Computed values

According to r2SCAN+rVV10, C17H8F3N5 (space group No. 2) has an electron density-of-states effective mass of 7.2 m_e, a CB effective density of states at 300 K of 4.9e+20 cm^-3, an energy difference between the first and second conduction bands of 0.10 eV, an effective mass of a hole (m*h) of 6.5 m_e, a density-of-states mass md* for holes of 5.0 m_e and a Nv at 300 K of 2.8e+20 cm^-3.
At the r²SCAN level, Ba7Ag(BO3)6 (space group P-1) shows an electron density-of-states effective mass of 5.5 m_e, a CB effective density of states at 300 K of 3.3e+20 cm^-3, an energy difference from the first conduction band to the next with the same spin of 0.52 eV, a separation between the spin-up and spin-down conduction band minima of 0.52 eV, an effective mass of a hole (m*h) of 4.7 m_e and a density-of-states mass md* for holes of 5.6 m_e.
According to r²SCAN, cubic silver niobate has an electron density-of-states effective mass of 1.8 m_e, a CB effective density of states at 300 K of 6.1e+19 cm^-3, an energy difference between the first and second conduction bands of 0.85 eV, an effective mass of a hole (m*h) of 1.9 m_e, a density-of-states mass md* for holes of 4.0 m_e and a Nv at 300 K of 2e+20 cm^-3.
At the r2SCAN+rVV10 level, Cs2TlCd2Br7 (space group I4/mmm) shows an electron density-of-states effective mass of 0.47 m_e, a CB effective density of states at 300 K of 8.1e+18 cm^-3, an energy difference between the first and second conduction bands of 1.35 eV, an effective mass of a hole (m*h) of 3.3 m_e, a density-of-states mass md* for holes of 7.6 m_e and a Nv at 300 K of 5.3e+20 cm^-3.
According to r²SCAN, Bi2MgMnS4Br2 (space group C2/m) has an electron density-of-states effective mass of 0.81 m_e, a CB effective density of states at 300 K of 1.8e+19 cm^-3, an energy difference from the first conduction band to the next with the same spin of 0.36 eV, an effective mass of a hole (m*h) of 1.0 m_e, a density-of-states mass md* for holes of 2.8 m_e and a Nv at 300 K of 1.2e+20 cm^-3.
At the r²SCAN level, Sr3(Se2O5)(SeO3)Cl2 (space group No. 62) shows an electron density-of-states effective mass of 5.6 m_e, a CB effective density of states at 300 K of 3.3e+20 cm^-3, an energy difference between the first and second conduction bands of 0.00 eV, an effective mass of a hole (m*h) of 6.8 m_e, a density-of-states mass md* for holes of 13 m_e and a Nv at 300 K of 1.1e+21 cm^-3.
At the r2SCAN+rVV10 level, Lu2CCl2 (space group No. 166) shows an electron density-of-states effective mass of 2.8 m_e, a CB effective density of states at 300 K of 1.2e+20 cm^-3, an energy difference between the first and second conduction bands of 3.44 eV, an effective mass of a hole (m*h) of 2.4 m_e, a density-of-states mass md* for holes of 4.8 m_e and a Nv at 300 K of 2.7e+20 cm^-3.
As measured, B (β-rhombohedral, R-3m) has a hole mass of 1.8 m_e. At the r²SCAN level, gamma-boron shows an electron density-of-states effective mass of 1.7 m_e, a CB effective density of states at 300 K of 5.6e+19 cm^-3, an energy difference between the first and second conduction bands of 0.00 eV, an effective mass of a hole (m*h) of 0.63 m_e, a density-of-states mass md* for holes of 1.8 m_e and a Nv at 300 K of 6.2e+19 cm^-3.
According to r²SCAN, FrBi4F13 (space group No. 82) has an electron density-of-states effective mass of 3.8 m_e, a CB effective density of states at 300 K of 1.9e+20 cm^-3, an energy difference between the first and second conduction bands of 0.35 eV, an effective mass of a hole (m*h) of 6.7 m_e, a density-of-states mass md* for holes of 9.6 m_e and a Nv at 300 K of 7.5e+20 cm^-3.
At the r2SCAN+rVV10 level, Cs2NaCaCl5 (space group No. 36) shows an electron density-of-states effective mass of 0.65 m_e, a CB effective density of states at 300 K of 1.3e+19 cm^-3, an energy difference between the first and second conduction bands of 0.04 eV, an effective mass of a hole (m*h) of 16 m_e, a density-of-states mass md* for holes of 20 m_e and a Nv at 300 K of 2.3e+21 cm^-3.
According to r²SCAN, Na2BaNpF8 (space group No. 119) has an electron density-of-states effective mass of 30 m_e, a CB effective density of states at 300 K of 4.2e+21 cm^-3, an energy difference from the first conduction band to the next with the same spin of 0.00 eV, a separation between the spin-up and spin-down conduction band minima of 0.99 eV, a density-of-states mass md* for holes of 39 m_e and a Nv at 300 K of 6e+21 cm^-3.
According to r2SCAN+U, Sr2CoCmO6 (space group No. 2) has an electron density-of-states effective mass of 1.2 m_e, a CB effective density of states at 300 K of 3.2e+19 cm^-3, an energy difference from the first conduction band to the next with the same spin of 0.10 eV, an effective mass of a hole (m*h) of 1.0 m_e, a density-of-states mass md* for holes of 2.3 m_e and a Nv at 300 K of 8.6e+19 cm^-3.
According to r2SCAN+rVV10, GaPBr (space group R-3m) has an electron density-of-states effective mass of 0.70 m_e, a CB effective density of states at 300 K of 1.5e+19 cm^-3, an energy difference between the first and second conduction bands of 1.01 eV, an effective mass of a hole (m*h) of 0.96 m_e, a density-of-states mass md* for holes of 1.7 m_e and a Nv at 300 K of 5.6e+19 cm^-3.
At the r²SCAN level, Nb2O5 (niobium pentoxide) (space group No. 19) shows an electron density-of-states effective mass of 7.2 m_e, a CB effective density of states at 300 K of 4.9e+20 cm^-3, an energy difference between the first and second conduction bands of 0.00 eV, an effective mass of a hole (m*h) of 4.2 m_e, a density-of-states mass md* for holes of 6.2 m_e and a Nv at 300 K of 3.9e+20 cm^-3.
According to r2SCAN+rVV10, RbLiNbCl6 (space group No. 163) has an electron density-of-states effective mass of 11 m_e, a CB effective density of states at 300 K of 9.1e+20 cm^-3, an energy difference from the first conduction band to the next with the same spin of 0.00 eV, a separation between the spin-up and spin-down conduction band minima of 0.44 eV, an effective mass of a hole (m*h) of 20 m_e and a density-of-states mass md* for holes of 13 m_e.
At the r2SCAN+U+rVV10 level, NaCaVCl6 (space group No. 163) shows an electron density-of-states effective mass of 3.8 m_e, a CB effective density of states at 300 K of 1.9e+20 cm^-3, an energy difference from the first conduction band to the next with the same spin of 0.00 eV, a separation between the spin-up and spin-down conduction band minima of 1.24 eV, an effective mass of a hole (m*h) of 8.9 m_e and a density-of-states mass md* for holes of 8.8 m_e.
At the r2SCAN+rVV10 level, CsPbInBr6 (space group No. 149) shows an electron density-of-states effective mass of 0.98 m_e, a CB effective density of states at 300 K of 2.4e+19 cm^-3, an energy difference between the first and second conduction bands of 1.30 eV, an effective mass of a hole (m*h) of 19 m_e, a density-of-states mass md* for holes of 15 m_e and a Nv at 300 K of 1.5e+21 cm^-3.
According to r²SCAN, Na2Lu(CO3)2F (space group No. 15) has an electron density-of-states effective mass of 5.0 m_e, a CB effective density of states at 300 K of 2.8e+20 cm^-3, an energy difference between the first and second conduction bands of 0.01 eV, a density-of-states mass md* for holes of 22 m_e, a Nv at 300 K of 2.6e+21 cm^-3 and a ΔE(VB1–VB2) of 0.00 eV.
According to r2SCAN+rVV10, Cs2PdCl6 (space group Fm-3m) has an electron density-of-states effective mass of 1.8 m_e, a CB effective density of states at 300 K of 6.2e+19 cm^-3, an energy difference between the first and second conduction bands of 0.58 eV, an effective mass of a hole (m*h) of 2.6 m_e, a density-of-states mass md* for holes of 9.1 m_e and a Nv at 300 K of 6.8e+20 cm^-3.
At the r2SCAN+U+rVV10 level, Rb2KWCl8 (space group P-1) shows an electron density-of-states effective mass of 4.0 m_e, a CB effective density of states at 300 K of 2e+20 cm^-3, an energy difference from the first conduction band to the next with the same spin of 0.07 eV, a separation between the spin-up and spin-down conduction band minima of 0.60 eV, an effective mass of a hole (m*h) of 6.7 m_e and a density-of-states mass md* for holes of 5.9 m_e.
At the r2SCAN+rVV10 level, Tl2CeNdS4 (space group No. 10) shows an electron density-of-states effective mass of 4.2 m_e, a CB effective density of states at 300 K of 2.2e+20 cm^-3, an energy difference from the first conduction band to the next with the same spin of 0.03 eV, a density-of-states mass md* for holes of 24 m_e, a Nv at 300 K of 3e+21 cm^-3 and a splitting between the top valence band and the next same-spin band of 0.97 eV.
According to r²SCAN, suanite (magnesium pyroborate) has an electron density-of-states effective mass of 0.49 m_e, a CB effective density of states at 300 K of 8.6e+18 cm^-3, an energy difference between the first and second conduction bands of 0.90 eV, an effective mass of a hole (m*h) of 18 m_e, a density-of-states mass md* for holes of 22 m_e and a Nv at 300 K of 2.6e+21 cm^-3.
At the r2SCAN+U level, CaNi2O3(O2) (space group Pmmn) shows an electron density-of-states effective mass of 2.2 m_e, a CB effective density of states at 300 K of 8.2e+19 cm^-3, an energy difference from the first conduction band to the next with the same spin of 0.00 eV, an effective mass of a hole (m*h) of 1.8 m_e, a density-of-states mass md* for holes of 4.2 m_e and a Nv at 300 K of 2.1e+20 cm^-3.
At the r²SCAN level, CsAg2VO4 (space group No. 121) shows an electron density-of-states effective mass of 1.1 m_e, a CB effective density of states at 300 K of 2.8e+19 cm^-3, an energy difference between the first and second conduction bands of 1.03 eV, an effective mass of a hole (m*h) of 1.6 m_e, a density-of-states mass md* for holes of 1.6 m_e and a Nv at 300 K of 5.3e+19 cm^-3.